Simulation summary

SrZnSbH (P4/nmm, no. 129) by DFT-r2SCAN => imaginary part of the dielectric constant due to interband transitions at 0.5 eV 0.05, imaginary part of the dielectric constant due to interband transitions at 0.75 eV 0.03, imaginary part of the dielectric constant due to interband transitions at 1 eV 0.03, imaginary part of the dielectric constant due to interband transitions at 1.25 eV 0.03, imaginary part of the dielectric constant due to interband transitions at 1.5 eV 0.05, imaginary part of the dielectric constant due to interband transitions at 2 eV 0.27
Ni3Cu (P-6m2) by DFT-r2SCAN => imaginary part of the dielectric constant due to interband transitions at 0.5 eV 105, imaginary part of the dielectric constant due to interband transitions at 0.75 eV 72, imaginary part of the dielectric constant due to interband transitions at 1 eV 51, imaginary part of the dielectric constant due to interband transitions at 1.25 eV 36, imaginary part of the dielectric constant due to interband transitions at 1.5 eV 34, imaginary part of the dielectric constant due to interband transitions at 2 eV 23
LaSc₄Au₅ (P4/mmm, no. 123) by DFT-r2SCAN => imaginary part of the dielectric constant due to interband transitions at 0.5 eV 106, imaginary part of the dielectric constant due to interband transitions at 0.75 eV 49, imaginary part of the dielectric constant due to interband transitions at 1 eV 21, imaginary part of the dielectric constant due to interband transitions at 1.25 eV 12, imaginary part of the dielectric constant due to interband transitions at 1.5 eV 9.0, imaginary part of the dielectric constant due to interband transitions at 2 eV 8.5
Rh2TaIn (P4/mmm) by DFT-r2SCAN => imaginary part of the dielectric constant due to interband transitions at 0.5 eV 35, imaginary part of the dielectric constant due to interband transitions at 0.75 eV 32, imaginary part of the dielectric constant due to interband transitions at 1 eV 27, imaginary part of the dielectric constant due to interband transitions at 1.25 eV 28, imaginary part of the dielectric constant due to interband transitions at 1.5 eV 30, imaginary part of the dielectric constant due to interband transitions at 2 eV 20
Na₃Ag₂Sn₄ (C2/m, no. 12) by DFT-r2SCAN => imaginary part of the dielectric constant due to interband transitions at 3 eV 18, imaginary part of the dielectric constant due to interband transitions at 5 eV 4.1
Nb₂ZnAl₃ (P6₃/mmc, no. 194) by DFT-r2SCAN => imaginary part of the dielectric constant due to interband transitions at 3 eV 15, imaginary part of the dielectric constant due to interband transitions at 5 eV 13
RbAgF₃ (I4/mcm, no. 140) by DFT-r2SCAN => imaginary part of the dielectric constant due to interband transitions at 0.5 eV 44, imaginary part of the dielectric constant due to interband transitions at 0.75 eV 11, imaginary part of the dielectric constant due to interband transitions at 1 eV 4.4, imaginary part of the dielectric constant due to interband transitions at 1.25 eV 2.0, imaginary part of the dielectric constant due to interband transitions at 1.5 eV 1.2, imaginary part of the dielectric constant due to interband transitions at 2 eV 0.82
NdIrSi (P213) by DFT-r2SCAN => imaginary part of the dielectric constant due to interband transitions at 3 eV 12, imaginary part of the dielectric constant due to interband transitions at 5 eV 7.9